Sr<sub>2</sub>AgWO<sub>6</sub> [#12]; r2SCAN meta-GGA; stiffness matrix element C<sub>46</sub> -2.5 GPa
SiGe(001)–Rh<sub>2</sub>Sn interface; r2SCAN with HSE06 band edges (remark: this method failed its lab check); φ<sub>Bn</sub> 0.76 eV; φ<sub>Bp</sub> 0.27 eV
NbW<sub>3</sub>S<sub>6</sub>Se<sub>2</sub> [#156]; r2SCAN+D3(BJ); lattice parameter a 3.240 Å; length of lattice vector c 24.99 Å
Ca<sub>4</sub>MgSi<sub>2</sub>N<sub>6</sub> [#70], point defect Li<sub>Mg</sub>; DD-RSH-CAM (remark: further charges may be stable); (0/1-) thermodynamic transition level above the valence band edge 0.82 eV; (0/1-) thermodynamic transition level below the conduction band edge 3.42 eV